Computed values

According to MACE-MPA-0 (machine-learned potential), copper zinc silicon selenide (Cu2ZnSiSe4) (I-4, no. 82) has a volume of the unit cell of 350.3 Å³, a number of atoms in the cell of 16 and a volume per atom of 21.89 Å³.

At the PBE level, ScZnAlO4 (R3m) shows a volume of the unit cell (hexagonal axes, Z = 3) of 233.9 Å³ and a volume per atom of 11.14 Å³.

According to SG4, Rb3CuI2 (Immm) has a volume of the unit cell (12 atoms) of 576.7 Å³.

At the PBEsol level, Y2Tc3Rh (P63/mmc) shows a volume of the unit cell of 212.3 Å³, a number of formula units Z of 2 and a volume per atom of 17.69 Å³.

At the r2SCAN+rVV10 level, Ba2Ag2TeSe2 (C2/m) shows a volume of the unit cell of 443.8 Å³ and a number of atoms in the cell of 14.

At the PET-OMat-S (machine-learned potential) level, C2GeSi5 (Cmm2, no. 35) shows a volume of the unit cell of 245.3 Å³, a number of formula units Z of 2 and a volume per atom of 15.33 Å³.

At the r²SCAN level, HgIn4Sb4S (R3m) shows a volume of the unit cell (hexagonal axes) of 1007 Å³ and a number of atoms in the cell of 30.

At the PBEsol level, Zr4CuPd3Al4 (P2/m, no. 10) shows a volume of the unit cell of 198.3 Å³ and a number of atoms in the cell of 12.